[r2SCAN and r2SCAN+rVV10] gamma-aluminium oxyhydroxide in No. 36 (remark: signs depend on the cell's orientation): linear EO (Pockels) coefficient r42 = -2.06 pm/V, linear EO (Pockels) coefficient r23 = -1.60 pm/V, linear EO (Pockels) coefficient r33 = -1.22 pm/V, linear EO (Pockels) coefficient r13 = -0.34 pm/V, linear EO (Pockels) coefficient r51 = 0.10 pm/V
[r²SCAN] zinc-blende cadmium sulphide (remark: signs depend on the cell's orientation): linear EO (Pockels) coefficient r41 = -3.40 pm/V